- Y6AsTe5 in C2/m: r2SCAN+rVV10 DOS(E_F) (with SOC) 0.47 per eV per atom
- BaPtSb2 in Cmcm: r2SCAN+rVV10 DOS(E_F) (with SOC) 0.33 per eV per atom
- ordered SrCu2Sb1.5As0.5 in P-4m2: r2SCAN DOS(E_F) (with SOC) 0.31 per eV per atom
- PtAl3 in Cmcm: r2SCAN DOS(E_F) (with SOC) 0.27 per eV per atom, spin-orbit-corrected cohesive energy E_coh 4.65 eV atom⁻¹
- CaNiIrGe2 in I-4m2: r2SCAN DOS(E_F) (with SOC) 0.43 per eV per atom
- Sr5BiNi2O10 in I4/mmm: r2SCAN DOS(E_F) (with SOC) 0.07 per eV per atom
- AgBiSn2S4 in P2/m: r2SCAN DOS(E_F) (with SOC) 0.09 per eV per atom
- Ba3SrAu3 in P21/m: r2SCAN DOS(E_F) (with SOC) 0.67 per eV per atom
- Ba3Sr2Au4Zn2 in P-3m1: r2SCAN+rVV10 DOS(E_F) (with SOC) 0.63 per eV per atom
- Sc2Hf in Cm: r2SCAN DOS(E_F) (with SOC) 0.83 per eV per atom, spin-orbit-corrected cohesive energy E_coh 4.64 eV atom⁻¹
- Mg2Sb in C2/m: r2SCAN DOS(E_F) (with SOC) 0.31 per eV per atom
- Mg2PtAu4 in I4/mmm: r2SCAN DOS(E_F) (with SOC) 0.17 per eV per atom
- K3Ce2PaTe6 in C2/m: r2SCAN+rVV10 DOS(E_F) (with SOC) 0.71 per eV per atom
- Sr2GaSnP in P21/m: r2SCAN+rVV10 DOS(E_F) (with SOC) 0.03 per eV per atom
- Li3DySb2 in P-3m1: r2SCAN DOS(E_F) (with SOC) 0.02 per eV per atom
- Zr2VPt in P4/mmm: r2SCAN DOS(E_F) (with SOC) 0.79 per eV per atom, spin-orbit-corrected cohesive energy E_coh 5.80 eV atom⁻¹
- Sr2BeReN4 in P21/m: r2SCAN DOS(E_F) (with SOC) 0.24 per eV per atom
- BiMg2IrO8 in Cmmm: r2SCAN DOS(E_F) (with SOC) 0.13 per eV per atom
- Ba2AuGa in R3m: r2SCAN+rVV10 DOS(E_F) (with SOC) 0.67 per eV per atom
- HfPd2Ag in P4/mmm: r2SCAN DOS(E_F) (with SOC) 0.31 per eV per atom
- SrPt2Sb2 in P21/m: r2SCAN DOS(E_F) (with SOC) 0.46 per eV per atom
- MnPd2Te2 in Ibam: r2SCAN DOS(E_F) (with SOC) 0.38 per eV per atom
- Cr4SbSe8 in R-3m: r2SCAN DOS(E_F) (with SOC) 0.41 per eV per atom
- K3NaOs2O9 in P63/mmc: r2SCAN DOS(E_F) (with SOC) 0.21 per eV per atom, spin-orbit-corrected cohesive energy E_coh 4.53 eV atom⁻¹
- Hf2NbC3 in P-3m1: r2SCAN DOS(E_F) (with SOC) 0.25 per eV per atom, spin-orbit-corrected cohesive energy E_coh 7.83 eV atom⁻¹
- Fe3Pt in R-3m: r2SCAN DOS(E_F) (with SOC) 0.53 per eV per atom, spin-orbit-corrected cohesive energy E_coh 4.89 eV atom⁻¹
- Tl2Mn2ZrSe4 in C2/m: r2SCAN DOS(E_F) (with SOC) 0.20 per eV per atom
- MgPd9Sn2 in P4/mmm: r2SCAN DOS(E_F) (with SOC) 0.64 per eV per atom
- Y2WC2 in P42/mnm: r2SCAN DOS(E_F) (with SOC) 0.37 per eV per atom, spin-orbit-corrected cohesive energy E_coh 6.63 eV atom⁻¹
- La2Zn3Sn in Fmmm: r2SCAN DOS(E_F) (with SOC) 0.57 per eV per atom
- PdAu7In4 in P-1: r2SCAN DOS(E_F) (with SOC) 0.33 per eV per atom
- Ca3Ag8Sn in R3m: r2SCAN DOS(E_F) (with SOC) 0.31 per eV per atom